Simulation summary

CuPS in Pbcn, orthorhombic
functional: r2SCAN
magnetic moment: 0.00 Bohr magnetons per atom

K2CuCr2O8·2H2O in P-1
functional: HSE06
magnitude of the largest Cu magnetic moment within atomic spheres: 0.78 Bohr magnetons

PtGeTe in Pca2₁, orthorhombic, temperature: 600, bands: hse06, carriers: holes, doping: 19
functional: AMSET without the carriers' screening of phonons (r2SCAN's bands fitted to HSE06's, with spin-orbit coupling)
relative contribution of polar optical phonons to hole scattering in the pure crystal at 600 K: 72 %
polar optical phonon scattering rate of holes in the pure crystal at 600 K: 19.3 per ps
p-type conductivity at p = 10¹⁹ cm⁻³ and 600 K (AMSET): 310 S/cm
AMSET-predicted Seebeck coefficient α at n_h = 10¹⁹ cm⁻³ and T = 600 K: 332 μV K⁻¹

PrCuO₃ in R3̄c, rhombohedral
functional: r2SCAN+U
remark: 4f moments left out
largest atomic magnetic moment: 0.80 Bohr magnetons
spontaneous magnetization: 0.00 T
energy advantage of parallel spin alignment over the best alternative arrangement: -195 meV per magnetic atom

Heusler MnCo₂Si, +0.5% biaxial strain in the (001) plane
functional: HSE06
magnetic moment: 1.27 Bohr magnetons per atom
experiment: unstrained MnCo2Si (L2_1 Heusler, Fm-3m): saturation moment per atom 1.25 μB

V₃In₂Sn₅ in Pmc2₁, orthorhombic
functional: r2SCAN
magnetic moment: 0.00 Bohr magnetons per atom

TaNiP in Pnma
functional: r2SCAN
elastic stiffness constant C11: 384 GPa
elastic stiffness constant C12: 193 GPa
elastic stiffness constant C13: 168 GPa
elastic stiffness constant C22: 377 GPa
elastic stiffness constant C23: 202 GPa
elastic stiffness constant C33: 348 GPa

HfTi₂Rh₅ in Pbam, orthorhombic
functional: r2SCAN
DOS(E_F): 0.46 per eV per atom

MnNi₆Ge in P4/mmm, tetragonal
functional: PBEsol
average phonon-limited current spin polarization: 77 %
max. current spin polarization P_max over all directions (e–ph scattering only): 77 %
unsigned mean current spin polarisation with phonon scattering alone: 77 %
electrical resistivity due to phonon scattering at room temperature along the least resistive direction: 8.97 uOhm cm

LaNi₂Ge₂ in I4/mmm, tetragonal, (001) surface plane, terminated by a half layer of La, with Ge beneath
functional: r2SCAN
surface energy: 1.34 J m⁻²

Ni₂Bi₃ in R3̄c, rhombohedral
functional: r2SCAN
remark: metallic, and in good metals electrons carry most of the heat
bulk modulus divided by modulus of rigidity: 2.39
speed of sound (longitudinal): 3.41 km/s
transverse speed of sound: 1.77 km/s
Debye velocity: 1.98 km/s
Debye temperature θ_D: 210 K
theoretical minimum κ_L: 0.49 W/mK

Rb4Ce3InSe8 in R-3m
functional: r2SCAN+rVV10
spontaneous magnetization: 0.066 T
spin polarization at the Fermi level: 85 %

Li5CuO2Te in P4/mmm
functional: PBEsol
C33: 78.24 GPa
C44: 15.31 GPa
ν_H: 0.304
longitudinal sound velocity v_l (polycrystalline): 4.821 km/s
speed of sound (shear waves, polycrystal): 2.559 km/s
elastic Debye temperature θ_D: 350.8 K

CrN (chromium mononitride) in I4₁md, tetragonal
functional: r2SCAN
ρλ along the worst axis: 80.4 ×10⁻¹⁶ Ω m²

MgIrB in P6̄m2, hexagonal
functional: r2SCAN
Re(ε) at 633 nm: -5.8
imaginary part of the dielectric function at 633 nm: 3.6

FeGaF6 in R-3, (01-12) surface, ending in half a plane of F over 2 F, FeGa, 2 F and 2 F
functional: r2SCAN+U
surface energy: 0.71 J m⁻²

BaSrNF in R3m, holes
functional: r2SCAN + SOC
remark: The holes are so heavy that they may hop rather than move in bands, which the calculation assumes
peak τ-scaled power factor σS²/τ at room temperature: 17 ×10¹⁰ W/(m K² s)
peak τ-scaled power factor σS²/τ at 600 K: 17 ×10¹⁰ W/(m K² s)
peak τ-scaled power factor σS²/τ at 900 K: 16 ×10¹⁰ W/(m K² s)

RbTlAl₂Cl₈ in R3̄, rhombohedral
functional: r2SCAN+rVV10 shifted to the HSE06 gap
static index of refraction (electronic only): 1.69
ion-clamped dielectric constant: 2.86
real refractive index (589 nm): 1.71
Δn (long-wavelength limit): 0.006
birefringence at 589 nm: 0.007
Abbe coefficient: 41

MgSn₄Te₅ in I4/m, tetragonal
functional: r2SCAN
C33: 110.1 GPa
C44: 16.91 GPa
ν_H: 0.243
longitudinal sound velocity v_l (polycrystalline): 3.635 km/s
speed of sound (shear waves, polycrystal): 2.119 km/s
elastic Debye temperature θ_D: 222.0 K

PtPd2 in Cmcm, -3% uniaxial strain along [001]
functional: PBEsol
wavenumber of the lowest-lying optical phonon at the Brillouin zone centre (negative if imaginary): 99.55 1/cm

ZrTaCo₂ in P2₁/m, monoclinic, (100) surface plane, no spin
functional: PBEsol
workfunction: 4.28 eV

La₂Pt₃SnSi₄ in P4̄m2, tetragonal, neutral platinum vacancy defect (5-fold site), 30-atom cell, from the pure elements
functional: PBEsol
remark: doubtful
formation energy: 2.00 eV

C₂₀H₈O₂ in P2₁/c, monoclinic
functional: HSE06+D3
average nearest-neighbor distance at the 2-coordinate O site: 1.421 Å

CdI2-type magnesium iodide
functional: r2SCAN-L
unit-cell edge length a: 4.164 Å
cell parameter along the c axis: 7.121 Å
experiment: a = 4.14, c = 6.9 Å (CdI2 type)

C54 titanium digermanide in Fddd, orthorhombic, -0.5% biaxial strain in the (001) plane
functional: r2SCAN
distance from germanium to the furthest atom in its first coordination sphere: 2.896 Å
strain component in the direction normal to (001): 0.230 %

Sc₂₀Si₁₂C in P2/m, monoclinic
functional: r2SCAN
modulus of elasticity in shear: 76.4 GPa
Young's modulus E: 180 GPa
Poisson coefficient: 0.18
mass per unit volume: 3.28 g/cc
inverse volume compressibility: 90.8 GPa
A^U: 0.13

Ta₄Nb₅Pd in P4/mmm, tetragonal
functional: r2SCAN
remark: metallic, and in good metals electrons carry most of the heat
bulk modulus divided by modulus of rigidity: 4.08
speed of sound (longitudinal): 4.56 km/s
transverse speed of sound: 1.96 km/s
Debye velocity: 2.22 km/s
Debye temperature θ_D: 253 K
theoretical minimum κ_L: 0.69 W/mK

hexagonal La(OH)3 in P63/m
functional: r2SCAN shifted to the HSE06 gap
direct absorption edge (α = 1 μm⁻¹): 5.46 eV
theoretical blueshift of the absorption onset from the bandgap: 0.05 eV
direct absorption edge (α = 10 μm⁻¹): 6.81 eV
589 nm absorption coefficient due to k-conserving transitions: 0.00 per μm
maximum theoretical PV efficiency for a 0.5-micrometer-thick absorber (direct absorption only): 0.0 %

Na₂InNpSe₄ in P2/m, monoclinic
functional: r2SCAN+rVV10
zz component of the In electric-field-gradient tensor in its principal axis system: 3.53 ×10²¹ V/m²
η of the EFG at In: 0.45
size of the In NMR quadrupolar coupling C_Q: 65.8 MHz
highest pure quadrupole resonance frequency of indium: 10.8 MHz

Ga2Se2Te in I41md, Ag substituting for Ga, 1 in 12
functional: HSE06
remark: doubtful: the cell isn't fully relaxed
ΔE_sub: 2.87 eV

Li₃Mn₄PaO₁₂ in Im3̄, cubic
functional: r2SCAN+U
theoretical band gap: 1.18 eV

Fe₄RuIr₃ in I4/mmm, tetragonal
functional: r2SCAN
magnitude of the spin contribution to the iron magnetic moment in the presence of SOC: 3.29 Bohr magnetons